1. C₁₂H₁₆OSe₂ (P-1, no. 2): r2SCAN+rVV10 Se 4p orbital occupancy per atom 4.0, centre of gravity of the occupied Se 4p states with respect to the top of the valence band -1.96 eV
2. Ba2MoTcO6 (P4/mmm): r²SCAN D_calc 7.08 g/cm^3, energy relative to the most stable decomposition products 37 meV per atom, cohesive energy Ec 5.83 eV atom⁻¹, total DOS at the Fermi energy 0.17 per eV per atom
3. a-Ni₄₅P₂₃Si₁₈Cu₁₄: r²SCAN (remark: a learned potential made the glass) material density 6.449 g/cm^3, mean coordination number 9.823, average distance between bonded atoms 2.447 Å, formation energy per atom -0.274 eV atom⁻¹
4. Ge₂Na₂Se₅ (P2₁/c, no. 14): r2SCAN+rVV10 formation energy -0.7 eV atom⁻¹
5. YAu8Al4 (I4/mmm): the bands' velocities (r2SCAN, with PBEsol's spin-orbit correction) unscreened free-carrier plasma energy (r2SCAN meta-GGA, any SOC correction included) 4.54 eV
6. MoC (11-20) (P-6m2)/Cu (111) (Fm-3m) stack, coincidence cell 3: r2SCAN+rVV10 work of separation (WoS) 3.29 J m-2, minimum distance across the interface d_min 1.97 Å, contact potential Vc -0.710 eV
7. ordered Ge₀.₂₅Si₀.₇₅ (P-4m2, no. 115), N_Ge, under the most favorable growth conditions for the defect: r2SCAN with HSE06 band edges defect formation energy at mid-gap 3.58 eV
8. GaMoO₆Zr (P4₂nm, no. 102), T = 300 K: r2SCAN+U frequency at 50% cumulative lattice thermal conductivity for 100 nm grains 107 cm⁻¹, frequency at 90% cumulative lattice thermal conductivity for 100 nm grains 245 cm⁻¹
9. RhPd3Sn2 (Pmc21): r²SCAN Pd 4d projected DOS at the Fermi level (states/eV per Pd atom) 0.14, Rh 4d projected DOS at the Fermi level (states/eV per Rh atom) 0.47, Sn 5s projected DOS at the Fermi level (states/eV per Sn atom) 0.028, Sn 5p projected DOS at the Fermi level (states/eV per Sn atom) 0.22
10. FrRbSnO3 (C2/c): r²SCAN electron effective mass me* at 3° from c 0.32 m0, b-axis electron effective mass 0.37 m0, CB effective mass me* at 3° from the a* direction 0.42 m0
11. AsPdY (Pnma, no. 62): r2SCAN+SOC (remark: The undoped crystal's own electrons and holes change the coefficient by 10 μV/K or more up to 10¹⁹ per cm³ at 300 K, up to 10²⁰ at 600 K and up to 10²⁰ at 900 K, and the second set's often at heavier doping and lower temperature too. Those values, of which some even have their sign reversed, hang on the gap, and on giving electrons and holes the same relaxation time. r2SCAN can close a real gap. HSE06 gives these bands a gap of 0.02 eV) relaxation-time-normalized electrical conductivity of the undoped crystal parallel to the a axis at 300 K 0.83 ×10¹⁸ per Ω m s, relaxation-time-normalized electrical conductivity of the undoped crystal parallel to the a axis at 600 K 2.4 ×10¹⁸ per Ω m s, relaxation-time-normalized electrical conductivity of the undoped crystal parallel to the a axis at 900 K 4.3 ×10¹⁸ per Ω m s, ratio of b-axis electrical conductivity to relaxation time at 300 K without doping 5.7 ×10¹⁸ per Ω m s, ratio of b-axis electrical conductivity to relaxation time at 600 K without doping 15 ×10¹⁸ per Ω m s, ratio of b-axis electrical conductivity to relaxation time at 900 K without doping 23 ×10¹⁸ per Ω m s
12. GeBi2S2Te2 (R3m): r2SCAN+rVV10 softest optical mode frequency at q = 0 (negative if unstable) 31.70 cm⁻¹
13. Ca₂CuO₃ (dicalcium cuprate) (Immm, no. 71), (001) facet, O-terminated, with Ca beneath, from the bulk band edges: HSE surface IP 4.5 eV
14. ordered zinc-blende In₀.₅Ga₀.₅As, interstitial P diffusion, 1+ charge state: RPA+ on HSE06's orbitals (remark: The program warned of gap_may_close) diffusion barrier in the (0 0 1) plane 0.90 eV
15. BaCoSi2 (R-3m): r²SCAN V/N 20 Å³ per atom
16. I₃Rb₂Tl (Immm, no. 71), (001) in-plane biaxial strain of +1.5%, no out-of-plane cell relaxation: LDA (remark: without LO-TO splitting) highest Γ-point phonon frequency 91 cm⁻¹
17. CuF₃Li₆O₆V₂ (P-1, no. 2): r2SCAN+U (remark: the magnetic order is undecided) maximum atomic magnetic moment μ_max 1.13 μ_B, magnetisation μ0M 0.15 T
18. Ca₂ClO₄V (Pbcm, no. 57): r²SCAN band center of the strongest IR absorption 825 cm⁻¹, intensity of the strongest infrared line 1071 km/mol, infrared intensity sum 4826 km/mol, max. polar LO freq. 938 cm⁻¹
19. Co₂FeTi (P4/mmm, no. 123): r²SCAN closest Fe–Co contact distance 2.48 Å, closest Ti–Co contact distance 2.57 Å
20. YInSe2 (R-3m): r2SCAN+rVV10 modulus of rigidity 25 GPa, Young's modulus E 63 GPa
21. AlMo (Cmcm, no. 63): PET-MAD-S 1.6 (machine-learned potential) softest optical mode frequency at q = 0 (negative if unstable) -71.74 cm⁻¹
22. C₁₆H₂₂O₁₀Pb₂ (P-1, no. 2): r2SCAN+rVV10 E_above_hull 100 meV per atom, cohesive energy Ec 4.75 eV atom⁻¹, D_calc 2.71 g/cm^3, spin-orbit-corrected formation energy per atom -0.545 eV atom⁻¹
23. AlMnNi₆ (P4/mmm, no. 123): r²SCAN D_calc 8.14 g/cm^3, energy relative to the most stable decomposition products 8 meV per atom, cohesive energy Ec 4.65 eV atom⁻¹, total DOS at the Fermi energy 0.49 per eV per atom
24. Br₈KPb₂Ti (P-1, no. 2): r2SCAN+U+rVV10 shifted to the HSE06 gap n(0) 2.09, optical permittivity ε_opt 4.38, RI at 589 nm 2.19, birefringence in the long-wavelength limit 0.067, optical anisotropy Δn (589 nm) 0.088, direct absorption onset at α = 1 μm⁻¹ 2.73 eV
25. AuCa₂Pd₃Sn₄ (P-4m2, no. 115): r²SCAN imaginary part of the interband dielectric function at 3 eV 5.3, imaginary part of the interband dielectric function at 5 eV 6.7
26. Cl₆Mg₂Pb (P-31m, no. 162): LDA bulk modulus B0 44 GPa
27. N₃Pr₂Sm (P-3m1, no. 164): r²SCAN closest Sm–N contact distance 2.55 Å, closest Pr–N contact distance 2.60 Å
28. Cr3IrN (Pm-3m): r²SCAN modulus of rigidity 141 GPa, Young's modulus E 340 GPa, Poisson's ratio (μ) 0.21, D_calc 10.3 g/cm^3, hydrostatic bulk modulus 194 GPa, universal anisotropy index A^U 0.04
29. Co₂Cs₃F₉ (C2/c, no. 15): r2SCAN+U vibrational Helmholtz free energy at 50 K 40 meV per atom, vibrational Helmholtz free energy at 100 K 35 meV per atom, vibrational Helmholtz free energy at 200 K 16 meV per atom, vibrational Helmholtz free energy at 298 K -13 meV per atom, vibrational Helmholtz free energy at 600 K -143 meV per atom, vibrational Helmholtz free energy at 1000 K -373 meV per atom
30. O₈ScTe₂V (P2₁/c, no. 14), Te_Sc: r2SCAN+rVV10 with HSE06 band edges number of unpaired electrons in the +3 charge state 0.00, number of unpaired electrons in the +1 charge state 0.00, number of unpaired electrons in the 0 charge state 1
31. Cu₃In₂Pd₂ (C2/m, no. 12): r²SCAN elastic Debye temperature θD 233.0 K
32. GeSiS4 (I-4), F on S's site, in the growth that favours it most: r2SCAN with HSE06 band edges ΔEf(q = +1) with the Fermi energy at the VBM -0.48 eV, ΔEf(q = 0) with the Fermi energy at the VBM 1.26 eV, ΔEf(q = -1) with the Fermi energy at the VBM 3.36 eV